| Compound | Symmetry | Theory | Position of the reflectivity dip [nm] | dip reflectance [%] |
|---|---|---|---|---|
| Nb2Pt9Cu | P4/mmm, No. 123 | r2SCAN | 480 | 60 |
| Li3Rh2Ga3 | R3m, No. 160 | r2SCAN | 400 | 42 |
| Ba2BiS3 | Immm, No. 71 | r²SCAN+rVV10 | 430 | 21 |
| Mg4RhZn3 | P4/mmm, No. 123 | r2SCAN | 490 | 68 |
| LaCu2Ag2 | I4/mmm, No. 139 | r2SCAN | 500 | 46 |
| AgAl3 | R-3m, No. 166 | r2SCAN | 550 | 78 |
| B2 LiHg | - | r2SCAN | 650 | 73 |
| V4W2Al3C3 | C2/c, No. 15 | r2SCAN | 560 | 39 |